Simulation summary

Q: What does strained cells' levels (r²SCAN, without spin-orbit coupling) give for Na2AuSb (Cmcm, #63) (temperature: 600, bands: hse06, carriers: electrons, doping: 19)?
A: The conduction-band deformation potential is 2.0 eV.

Q: What does strained cells' levels (r²SCAN, without spin-orbit coupling) give for Cu2Al2TeSe3 (C2)?
A: The conduction-band deformation potential is 4.7 eV.